Computed values

compound	space group	system	method	remark	result
ZrTi7N8	Fm-3m	-	r2SCAN	-	α_V/3 at room temperature 8.0 ppm/°C; linear thermal expansivity α averaged over the range 300–1000 K 9.5 ppm/°C; fully quasi-harmonic thermal expansion coefficient at room temperature 8.3 ppm/°C; electronic contribution to the thermal expansion coefficient 0.1 ppm/°C; mean Gruneisen coefficient γ(300 K) 2.07; thermal pressure slope α_V·K_T at room temperature 6.7 MPa/K
Ta2NbO7F	Cmmm	p-type conduction	HSE06+SOC	-	maximum power factor divided by relaxation time at room temperature 16 ×10¹⁰ W/(m K² s); maximum power factor divided by relaxation time at 600 K 30 ×10¹⁰ W/(m K² s); maximum power factor divided by relaxation time at 900 K 44 ×10¹⁰ W/(m K² s)
Zr2TiTe6	-	neutral Ti_Zr in a sheet, periodic cell with 27 atoms	BEEF-vdW	doubtful	D(E) averaged from about 0.4 eV below to about 0.4 eV above E_F 0.380 states/eV per atom
Au8Cu	I4/mmm	-	MACE-MPA-0 (machine-learned potential)	without LO-TO splitting	highest optical phonon frequency at Γ 128 1/cm
RbYMgBr6	P-31c	-	HSE06	-	calculated smallest direct gap 5.58 eV; calculated band gap in the presence of spin-orbit coupling 5.41 eV; calculated smallest direct gap including spin–orbit coupling (SOC) 5.41 eV
Ca2Pd3Ga4Si	P-4m2	-	r2SCAN	-	NN Pd–Ga separation 2.50 angstrom; NN Ga–Si separation 2.55 angstrom; NN Ca–Ga separation 3.16 angstrom
Ti6HfAl	P-6m2	+1% (0001) biaxial strain	PET-OMat-S (machine-learned potential)	-	lowest optical phonon frequency at Γ (imaginary shown as negative) 75.49 1/cm
huntite-type YAl3(BO3)4	-	v_O, 18f (0.03, 0.82, 0.19)	r2SCAN with HSE06 band edges	further charges may be stable	transition level (0/2+) above E_v 4.05 eV; transition level (0/2+) below E_c 3.32 eV
BaSc2Zr2C3	P2_1/m	-	r2SCAN	-	incompressibility 49 GPa
Cmc21 WP2(010) on R-3m YOF(0001)	-	-	r2SCAN+rVV10 with HSE06 band edges	this method failed a lab check: a barrier's change between two metals on one substrate	Schottky barrier Φ_n 4.19 eV; Schottky barrier Φ_p 2.47 eV
Be3(PO4)2	R3	-	r2SCAN	-	magnetic moment per atom 0.00 μ_B/atom
Sc3Co6AlIn2	C2/m	-	PET-OMat-S (machine-learned potential)	without LO-TO splitting	highest optical phonon frequency at Γ 308 1/cm
BaSrF4	P4/mmm	1 + 1 superlattice	LDA	-	volume per atom 16.8 A^3/atom
rhombohedral Gd6UO12	-	-	r2SCAN	-	E above hull 0.0 meV per atom; E_coh 7.08 eV/atom; ρ_calc 8.17 g/cm3; formation enthalpy with spin-orbit coupling -3.744 eV/atom
Sc3Zr2Si3	P6_3/mcm	-	r2SCAN	-	unsigned quadrupole coupling constant (QCC) of Zr 9.39 MHz; highest ν_NQR(Zr) 2.82 MHz; main component V_zz of the EFG tensor at Si 3.18 ×10²¹ V/m²; quadrupole asymmetry parameter for silicon 0.62
Cu2ZrTeSeS	C2/m	temp. 300 K	r2SCAN	-	50% quantile of the κ_L-weighted phonon frequency distribution for a 100 nm grain size 40 1/cm; 90% quantile of the κ_L-weighted phonon frequency distribution for a 100 nm grain size 86 1/cm